Computed values

compound	space group	case	theory	remark	result	lab value
CuAlSe2(101) [I-42d] on a MgGeP2(101) [I-42d] substrate, coincidence cell 2	-	-	r²SCAN+rVV10 with dielectric-dependent hybrid r²SCAN band edges	this method missed its lab check	CBO (CuAlSe2 − MgGeP2) 0.29 eV	-
LaIr4B4	P42/n	holes	HSE06 with spin–orbit coupling	-	maximum power factor per unit relaxation time (PF/τ) at 300 K 0.34 ×10¹⁰ W/(m K² s); maximum power factor per unit relaxation time (PF/τ) at 600 K 0.71 ×10¹⁰ W/(m K² s); maximum power factor per unit relaxation time (PF/τ) at 900 K 1.9 ×10¹⁰ W/(m K² s)	-
LuY17Bi6O36	P1	-	r²SCANh	-	mean atomic volume 15.4 Å^3/atom	-
trigonal ScCrV3MoO9	P-3, trigonal	-	hybrid DFT (HSE06)	-	calculated smallest direct gap 2.13 eV; density 5.18 g/cm³; decomposition energy ΔEd (compound minus competing phases) 39 meV per atom	-
In0.125Ga0.875Sb/AlSb on In0.125Ga0.875Sb(110)	-	-	HSE06 with spin–orbit coupling	-	CBO (AlSb − In0.125Ga0.875Sb) 0.644 eV; VBO (In0.125Ga0.875Sb − AlSb) 0.478 eV; calculated band gap of In0.125Ga0.875Sb 0.416 eV; calculated band gap of AlSb 1.54 eV	-
tetragonal MoNi4	I4/m, tetragonal	-	DFT (r2SCAN)	-	volume-normalised absorption cross-section of a small spherical particle in water over 400–700 nm 7.3 μm²/μm³; volume-normalised absorption cross-section of a small spherical particle in water over 700–1350 nm 2.5 μm²/μm³	-
monoclinic Rb2NpO2Cl4	C2/m, monoclinic	-	r²SCAN+U	-	Np atomic magnetic moment μ(Np) 0.81 μ_B; O atomic magnetic moment μ(O) -0.04 μ_B	-
rhombohedral Y2Ru3Pt	R-3m, rhombohedral	99Ru Mössbauer spectrum	DFT (r2SCAN)	-	isomer shift (IS) at the Ru site relative to Ru metal 0.09 mm/s; quadrupolar coupling constant at the Ru nucleus 0.33 mm/s; principal component of the electric field gradient at the ruthenium site 4.29 ×10²¹ V/m²; electric field gradient asymmetry η at the ruthenium nucleus 0.48	-
glassy AlScOx (Al:Sc = 69:31)	-	-	r²SCAN with HSE06's shift	a learned potential made the glass	calculated Tauc band gap 5.932 eV; index of refraction at 633 nm 1.811	-
trigonal RbCr(SO4)2	P-3, trigonal	-	r²SCAN+U	-	hole effective density of states (Nv) at 300 K 1.3e+21 per cm³; energy separation to the next valence band of the same spin 0.16 eV; absolute energy difference between the majority- and minority-spin VBMs 0.72 eV	-
triclinic C12H13Cl3N4O	P-1, triclinic	-	r²SCAN+rVV10 shifted to the HSE06 gap	-	calculated energy difference ΔE (absorption onset minus band gap) 0.22 eV; direct optical absorption onset E_onset at 10 μm⁻¹ 2.81 eV; optical absorption coefficient for vertical transitions at a wavelength of 589 nm 0.00 per μm; ideal solar cell efficiency for a 0.5 μm thick absorber with direct absorption only 5.5 %	-
monoclinic Sr4Bi2O	P21/m, monoclinic	electrons	HSE06 with spin–orbit coupling	-	peak τ-scaled power factor σS²/τ at 300 K under the constraint abs(S) ≥ 100 μV K⁻¹ 0.84 ×10¹⁰ W/(m K² s); peak τ-scaled power factor σS²/τ at 600 K under the constraint abs(S) ≥ 100 μV K⁻¹ 2.9 ×10¹⁰ W/(m K² s); peak τ-scaled power factor σS²/τ at 900 K under the constraint abs(S) ≥ 100 μV K⁻¹ 7.4 ×10¹⁰ W/(m K² s)	-
monoclinic CaAu6In2	C2/m, monoclinic	-	DFT (r2SCAN)	-	plasma energy 5.30 eV; root mean square (RMS) electron velocity on the Fermi surface 9.47 ×10⁵ m/s; product of resistivity and mean free path 17.4 ×10⁻¹⁶ Ω m²; minimum plasma energy ħω_p 4.88 eV; plasma frequency along the direction where it is highest 5.71 eV; ρλ along the most favorable axis 15.0 ×10⁻¹⁶ Ω m²	-
triclinic Ba2CaYCo8O14	P1, triclinic	-	r²SCAN+U	-	44 component of the elastic stiffness tensor in Voigt notation 27.2 GPa; 55 component of the elastic stiffness tensor in Voigt notation 33.1 GPa; 66 component of the elastic stiffness tensor in Voigt notation 40.8 GPa; 14 component of the elastic stiffness tensor in Voigt notation 1.7 GPa; 15 component of the elastic stiffness tensor in Voigt notation 1.7 GPa; 16 component of the elastic stiffness tensor in Voigt notation -0.5 GPa	-
monoclinic Zr5Ru	C2/m, monoclinic	-	DFT (r2SCAN)	-	bulk modulus B0 103 GPa	-
monoclinic Hf5TaC4	C2/m, monoclinic	-	DFT (r2SCAN)	-	Hf 5d PDOS per atom integrated over occupied states 2.9; occupied Hf 5d band centre relative to EF -2.95 eV; Ta 5d PDOS per atom integrated over occupied states 3.6; C 2p PDOS per atom integrated over occupied states 3.3; occupied C 2p band centre relative to EF -3.81 eV	-
trigonal NiTcAsO7	P-3, trigonal	-	r²SCAN+U+rVV10	-	mean atomic volume 11.8 Å^3/atom	-
TiN/Ge(001)	-	-	DFT (r2SCAN)	-	specific interface energy γi 1.83 J/m²	-
monoclinic La3RuCu	C2/m, monoclinic	-	DFT (r2SCAN)	-	La 5d PDOS per atom integrated over occupied states 2.3; occupied La 5d band centre relative to EF -1.64 eV; La 4f PDOS per atom integrated over occupied states 0.2; occupied La 4f band centre relative to EF -1.57 eV; Ru 4d PDOS per atom integrated over occupied states 7.3; occupied Ru 4d band centre relative to EF -2.02 eV	-
Heusler Cu2MnIn	-	-	DFT (r2SCAN)	-	a-axis length 6.174 Å	a = 6.206 Å (L21, 298 K)
NbCoSe2	P-4m2	-	rVV10	-	a-axis length 3.781 Å; unit-cell edge length c 6.041 Å; density 5.957 g/cm³; avg. NN distance rNN 2.548 Å; min. Se–1NN distance 2.548 Å; maximum distance from Se to its first-shell neighbors 2.548 Å	-
tetragonal V3Cr2Ni	P4/mmm, tetragonal	-	DFT (r2SCAN)	-	bulk modulus B0 149 GPa	-
La2Mg4NiRu	Amm2	-	DFT (r2SCAN)	-	imaginary dielectric function ε2 (interband only) at 0.5 eV 66; imaginary dielectric function ε2 (interband only) at 0.75 eV 47; imaginary dielectric function ε2 (interband only) at 1 eV 34; imaginary dielectric function ε2 (interband only) at 1.25 eV 34; imaginary dielectric function ε2 (interband only) at 1.5 eV 27; imaginary dielectric function ε2 (interband only) at 2 eV 20	-
tetragonal ordered ZrTiGe0.5Si0.5	P4mm, tetragonal	-	PBEsol+DMFT	-	max. long-lived d moment (PM state) 0.308 μ_B; max. instantaneous d moment 1.658 μ_B; m*/m_band 1.252	-